DFT (r2SCAN) run on CaNi₂Al (space group P6₃/mmc, hexagonal) finished: absorption cross section per particle volume (C_abs/V) for a small sphere immersed in water, 400 to 700 nm = 24 μm²/μm³, absorption cross section per particle volume (C_abs/V) for a small sphere immersed in water, 700 to 1350 nm = 6.8 μm²/μm³
DFT (r2SCAN) run on HfZrPt (space group P4/mmm, tetragonal) finished: absorption cross section per particle volume (C_abs/V) for a small sphere immersed in water, 400 to 700 nm = 13 μm²/μm³, absorption cross section per particle volume (C_abs/V) for a small sphere immersed in water, 700 to 1350 nm = 4.8 μm²/μm³
DFT (r2SCAN) run on Ca₂Zn₃In (space group Fmmm, orthorhombic) finished: absorption cross section per particle volume (C_abs/V) for a small sphere immersed in water, 400 to 700 nm = 36 μm²/μm³, absorption cross section per particle volume (C_abs/V) for a small sphere immersed in water, 700 to 1350 nm = 3.4 μm²/μm³
DFT (r2SCAN) run on Rh₃Zn (space group C2/m, monoclinic) finished: absorption cross section per particle volume (C_abs/V) for a small sphere immersed in water, 400 to 700 nm = 9.7 μm²/μm³, absorption cross section per particle volume (C_abs/V) for a small sphere immersed in water, 700 to 1350 nm = 2.3 μm²/μm³
DFT (r2SCAN) run on Hf₄NbZn₃ (space group P4/mmm, tetragonal) finished: absorption cross section per particle volume (C_abs/V) for a small sphere immersed in water, 400 to 700 nm = 13 μm²/μm³, absorption cross section per particle volume (C_abs/V) for a small sphere immersed in water, 700 to 1350 nm = 5.4 μm²/μm³
DFT (r2SCAN) run on Ca2GeSi2 (space group C2/m) finished: absorption cross section per particle volume (C_abs/V) for a small sphere immersed in water, 400 to 700 nm = 13 μm²/μm³, absorption cross section per particle volume (C_abs/V) for a small sphere immersed in water, 700 to 1350 nm = 5.9 μm²/μm³
DFT (r2SCAN) run on Ti₆Bi₂As (space group P6̄2m, hexagonal) finished: absorption cross section per particle volume (C_abs/V) for a small sphere immersed in water, 400 to 700 nm = 16 μm²/μm³, absorption cross section per particle volume (C_abs/V) for a small sphere immersed in water, 700 to 1350 nm = 4.0 μm²/μm³
DFT (r2SCAN) run on Mg₂Pd₃Hg (space group Cmmm, orthorhombic) finished: absorption cross section per particle volume (C_abs/V) for a small sphere immersed in water, 400 to 700 nm = 28 μm²/μm³, absorption cross section per particle volume (C_abs/V) for a small sphere immersed in water, 700 to 1350 nm = 4.0 μm²/μm³
DFT (r2SCAN) run on LaIr₂GeP (space group P4/nmm, tetragonal) finished: absorption cross section per particle volume (C_abs/V) for a small sphere immersed in water, 400 to 700 nm = 15 μm²/μm³, absorption cross section per particle volume (C_abs/V) for a small sphere immersed in water, 700 to 1350 nm = 6.2 μm²/μm³
r2SCAN+rVV10 run on Ba₂RhZn (space group R3m, rhombohedral) finished: absorption cross section per particle volume (C_abs/V) for a small sphere immersed in water, 400 to 700 nm = 23 μm²/μm³, absorption cross section per particle volume (C_abs/V) for a small sphere immersed in water, 700 to 1350 nm = 8.7 μm²/μm³
DFT (r2SCAN) run on BaAg₆In₄ (space group P6̄, hexagonal) finished: absorption cross section per particle volume (C_abs/V) for a small sphere immersed in water, 400 to 700 nm = 21 μm²/μm³, absorption cross section per particle volume (C_abs/V) for a small sphere immersed in water, 700 to 1350 nm = 3.3 μm²/μm³
DFT (r2SCAN) run on BaCa₃Al₈ (space group P3m1, trigonal) finished: absorption cross section per particle volume (C_abs/V) for a small sphere immersed in water, 400 to 700 nm = 15 μm²/μm³, absorption cross section per particle volume (C_abs/V) for a small sphere immersed in water, 700 to 1350 nm = 4.9 μm²/μm³
DFT (r2SCAN) run on BaCu3As2 (space group C2/m) finished: absorption cross section per particle volume (C_abs/V) for a small sphere immersed in water, 400 to 700 nm = 13 μm²/μm³, absorption cross section per particle volume (C_abs/V) for a small sphere immersed in water, 700 to 1350 nm = 9.2 μm²/μm³
DFT (r2SCAN) run on ZnGa₄Al₅ (space group Pmmm, orthorhombic) finished: absorption cross section per particle volume (C_abs/V) for a small sphere immersed in water, 400 to 700 nm = 2.0 μm²/μm³, absorption cross section per particle volume (C_abs/V) for a small sphere immersed in water, 700 to 1350 nm = 0.81 μm²/μm³
DFT (r2SCAN) run on ZrPd₃ (space group Pm3̄m, cubic) finished: absorption cross section per particle volume (C_abs/V) for a small sphere immersed in water, 400 to 700 nm = 7.1 μm²/μm³, absorption cross section per particle volume (C_abs/V) for a small sphere immersed in water, 700 to 1350 nm = 1.7 μm²/μm³
DFT (r2SCAN) run on Mg₂CoSi₂ (space group C2/m, monoclinic) finished: absorption cross section per particle volume (C_abs/V) for a small sphere immersed in water, 400 to 700 nm = 13 μm²/μm³, absorption cross section per particle volume (C_abs/V) for a small sphere immersed in water, 700 to 1350 nm = 6.6 μm²/μm³
DFT (r2SCAN) run on CaScNi2Al4 (space group Amm2) finished: absorption cross section per particle volume (C_abs/V) for a small sphere immersed in water, 400 to 700 nm = 17 μm²/μm³, absorption cross section per particle volume (C_abs/V) for a small sphere immersed in water, 700 to 1350 nm = 6.5 μm²/μm³
DFT (r2SCAN) run on HfRuIrZn (space group F4̄3m, cubic) finished: absorption cross section per particle volume (C_abs/V) for a small sphere immersed in water, 400 to 700 nm = 14 μm²/μm³, absorption cross section per particle volume (C_abs/V) for a small sphere immersed in water, 700 to 1350 nm = 6.6 μm²/μm³
DFT (r2SCAN) run on Ag₇Au₃Sn (space group P3m1, trigonal) finished: absorption cross section per particle volume (C_abs/V) for a small sphere immersed in water, 400 to 700 nm = 30 μm²/μm³, absorption cross section per particle volume (C_abs/V) for a small sphere immersed in water, 700 to 1350 nm = 2.3 μm²/μm³
DFT (r2SCAN) run on GaSn2Ge (space group I-42d) finished: absorption cross section per particle volume (C_abs/V) for a small sphere immersed in water, 400 to 700 nm = 11 μm²/μm³, absorption cross section per particle volume (C_abs/V) for a small sphere immersed in water, 700 to 1350 nm = 12 μm²/μm³
DFT (r2SCAN) run on DyNiSb₂ (space group P4/nmm, tetragonal) finished: absorption cross section per particle volume (C_abs/V) for a small sphere immersed in water, 400 to 700 nm = 18 μm²/μm³, absorption cross section per particle volume (C_abs/V) for a small sphere immersed in water, 700 to 1350 nm = 6.1 μm²/μm³
DFT (r2SCAN) run on Ca₄PtSn₃ (space group Pmm2, orthorhombic) finished: absorption cross section per particle volume (C_abs/V) for a small sphere immersed in water, 400 to 700 nm = 17 μm²/μm³, absorption cross section per particle volume (C_abs/V) for a small sphere immersed in water, 700 to 1350 nm = 7.7 μm²/μm³
DFT (r2SCAN) run on Au₄Ga₄Sn₃ (space group Immm, orthorhombic) finished: absorption cross section per particle volume (C_abs/V) for a small sphere immersed in water, 400 to 700 nm = 7.3 μm²/μm³, absorption cross section per particle volume (C_abs/V) for a small sphere immersed in water, 700 to 1350 nm = 1.9 μm²/μm³
DFT (r2SCAN) run on Ba₈PdAu₂N (space group Cmmm, orthorhombic) finished: absorption cross section per particle volume (C_abs/V) for a small sphere immersed in water, 400 to 700 nm = 39 μm²/μm³, absorption cross section per particle volume (C_abs/V) for a small sphere immersed in water, 700 to 1350 nm = 10 μm²/μm³
DFT (r2SCAN) run on TaNb₆Al (space group Pm3̄, cubic) finished: absorption cross section per particle volume (C_abs/V) for a small sphere immersed in water, 400 to 700 nm = 12 μm²/μm³, absorption cross section per particle volume (C_abs/V) for a small sphere immersed in water, 700 to 1350 nm = 3.2 μm²/μm³
DFT (r2SCAN) run on Zr₆Al₂P (space group P6̄2m, hexagonal) finished: absorption cross section per particle volume (C_abs/V) for a small sphere immersed in water, 400 to 700 nm = 18 μm²/μm³, absorption cross section per particle volume (C_abs/V) for a small sphere immersed in water, 700 to 1350 nm = 4.7 μm²/μm³
DFT (r2SCAN) run on La3Ru3Zn8 (space group Immm) finished: absorption cross section per particle volume (C_abs/V) for a small sphere immersed in water, 400 to 700 nm = 18 μm²/μm³, absorption cross section per particle volume (C_abs/V) for a small sphere immersed in water, 700 to 1350 nm = 4.5 μm²/μm³
DFT (r2SCAN) run on Cr₃Ru (space group P4/mmm, tetragonal) finished: absorption cross section per particle volume (C_abs/V) for a small sphere immersed in water, 400 to 700 nm = 6.9 μm²/μm³, absorption cross section per particle volume (C_abs/V) for a small sphere immersed in water, 700 to 1350 nm = 3.2 μm²/μm³
DFT (r2SCAN) run on LaAg₃Ga (space group Cm, monoclinic) finished: absorption cross section per particle volume (C_abs/V) for a small sphere immersed in water, 400 to 700 nm = 23 μm²/μm³, absorption cross section per particle volume (C_abs/V) for a small sphere immersed in water, 700 to 1350 nm = 4.5 μm²/μm³
DFT (r2SCAN) run on CsV₂TeO₈ (space group P3̄, trigonal) finished: absorption cross section per particle volume (C_abs/V) for a small sphere immersed in water, 400 to 700 nm = 6.3 μm²/μm³, absorption cross section per particle volume (C_abs/V) for a small sphere immersed in water, 700 to 1350 nm = 7.2 μm²/μm³
DFT (r2SCAN) run on Sr3Ag2Au3 (space group Cmcm) finished: absorption cross section per particle volume (C_abs/V) for a small sphere immersed in water, 400 to 700 nm = 35 μm²/μm³, absorption cross section per particle volume (C_abs/V) for a small sphere immersed in water, 700 to 1350 nm = 7.1 μm²/μm³
DFT (r2SCAN) run on Ta2C (space group Pnnm) finished: absorption cross section per particle volume (C_abs/V) for a small sphere immersed in water, 400 to 700 nm = 13 μm²/μm³, absorption cross section per particle volume (C_abs/V) for a small sphere immersed in water, 700 to 1350 nm = 5.0 μm²/μm³